Mo<sub>5</sub>Ta<sub>3</sub> (P-4m2) by r²SCAN+SOC => formation enthalpy -0.12 eV atom⁻¹
PdCo2Sn4 (C2/m) by r²SCAN => volume 18.5 Å^3/atom
C<sub>17</sub>H<sub>10</sub>N<sub>5</sub>O<sub>8</sub>Te<sub>4</sub> (P-1) by HSE12s => computed E<sub>g</sub>^dir 0.990 eV, directional harmonic mean hole mass ⟨1/m<sub>h</sub>*⟩⁻¹ 0.916 mₑ
CdBaO<sub>2</sub> (P3<sub>1</sub>21) by PBEsol0+SOC => computed E<sub>g</sub>^dir 3.727 eV, Voigt–Reuss–Hill shear modulus 20.10 GPa, polycrystalline Young's modulus (Hill) 55.77 GPa, elastic stiffness coefficient c<sub>11</sub> 117.1 GPa, elastic stiffness coefficient c<sub>12</sub> 81.57 GPa, elastic stiffness coefficient c<sub>13</sub> 61.61 GPa